First-principles data

Calculations on rock-salt ZnS (space group Fm-3m) with PET-OMAD-S (machine-learned potential) yield a conventional cell volume of 126.4 Å³ and a number of formula units Z of 4.

Calculations on Cu6SnGe (space group P4/mmm) with PET-OMat-S (machine-learned potential) yield a volume of the conventional unit cell of 109.2 Å³, a number of formula units Z of 1 and a volume per atom of 13.66 Å³.